DFT results

Q: What does PBEsol give for HgSe (mercury(II) selenide) (Pmmn)?
A: The frequency of the lowest Γ-point optical mode (negative values denote imaginary frequencies) is 16.71 1/cm.

Q: What does r2SCAN+rVV10 give for HgCdZn₂S₄ (I-42m)?
A: The formation energy is -0.7 eV/atom.

Task: estimate the r2SCAN+rVV10 result for MnTi₄S₈ (P-3m1).
Answer: mean Bader basin volume V_Bader of Mn 10.4 Å³, mean Bader basin volume V_Bader of Ti 9.0 Å³ and mean Bader basin volume V_Bader of S 24.0 Å³

Task: estimate the r2SCAN result for HfTiSbP (P6₃mc).
Answer: mean imaginary dielectric constant ε₂ due to interband transitions at wavelengths of 800 to 2500 nm 34